DFT results

Crystal  Symmetry  Theory  Remark  Result
CaAu3Ni2  P6/mmm  vdW-DF-cx  -  volume of the conventional unit cell 107.2 Å³; number of formula units Z 1
Y6Zn3SiGe2  #12  vdW-DF3-opt1  -  volume of the conventional unit cell 514.0 Å³; number of formula units Z 2
BaSrMnO4  I4mm  HSE06  -  volume of the conventional unit cell (14 atoms) 190.9 Å³
Sc2RuZn3  R-3m  r2SCAN+rVV10  -  volume of the conventional unit cell (hexagonal axes, Z = 3) 288.2 Å³; volume per atom 16.01 Å³
SrPbCdO2Cl2  #8  SCAN+rVV10  -  volume of the conventional unit cell (14 atoms) 296.9 Å³
Nb2Cd3As4  #215  MACE-MPA-0 (machine-learned potential)  -  volume of the conventional unit cell 222.8 Å³; number of atoms in the cell 9
NaNiGa2Al4  #123  r2SCAN  -  volume of the conventional unit cell 140.8 Å³; number of formula units Z 1
C6N4  Pm-3m  r2SCAN+D3(BJ)  -  volume of the conventional unit cell (Z = 2) 129.5 Å³
rock-salt LaSb  Fm-3m  PET-OMAD-S (machine-learned potential)  -  volume of the conventional unit cell (Z = 4) 273.1 Å³
Lu4Pt2CoNiSb4  #160  PBEsol  -  volume of the conventional unit cell (hexagonal axes, 36 atoms) 755.2 Å³
Hf2Ni4ZnGa  P-3m1  r2SCAN  -  volume of the conventional unit cell (Z = 1) 112.6 Å³
CaAgAsS4  C2  PBEsol  -  volume of the conventional unit cell 1058 Å³; number of atoms in the cell 42
CaCrMnP2  #119  MACE-MPA-0 (machine-learned potential)  doubtful: it relaxed to a cell whose proportions differ from the given one's by over 8%  volume of the conventional unit cell (Z = 2) 157.7 Å³
VNb3C2N2  #156  PBEsol  -  volume of the conventional unit cell (8 atoms) 83.45 Å³
Fe6C  #12  r2SCAN  -  volume of the conventional unit cell (14 atoms) 152.9 Å³; volume per atom 10.92 Å³
Ca3MgO4  P4/mmm  PBEsol  -  volume of the conventional unit cell 101.3 Å³; number of formula units Z 1; volume per atom 12.66 Å³
FeCoNi2  #216  EAM (force field)  -  volume of the conventional unit cell 180.9 Å³; number of formula units Z 4
La2Rh4SnSb3  P-4m2  r2SCAN+rVV10  -  volume of the conventional unit cell (Z = 1) 214.7 Å³
antimony(III) oxide  #227  r2SCAN+D4  -  volume of the conventional unit cell 1386 Å³; number of atoms in the cell 80
Zr4V8N7  #35  PBE  -  volume of the conventional unit cell (38 atoms) 445.4 Å³
RhIn2  #123  MS1  -  volume of the conventional unit cell (Z = 1) 62.97 Å³
HfAgSi2  P4/nmm  PBEsol  -  volume of the conventional unit cell 130.0 Å³; number of formula units Z 2; volume per atom 16.25 Å³
FeGe16Si6O44(PO4)  #1  r2SCAN  -  volume of the conventional unit cell 958.3 Å³; number of formula units Z 1
Mo2Ge  P-3m1  MS2  -  volume of the conventional unit cell (Z = 1) 45.37 Å³; volume per atom 15.12 Å³